Computed values

| Formula | Space group | System | Functional | Maximum dynamically screened moment of a d shell in the paramagnetic state [μB] | Largest instantaneous d-shell moment m<sub>inst</sub> [μB] |
|---|---|---|---|---|---|
| Br<sub>4</sub>CoCu<sub>2</sub> | I-42m | (101) slab, 4.9 Å thick | PBEsol+DMFT | 2.896 | 2.917 |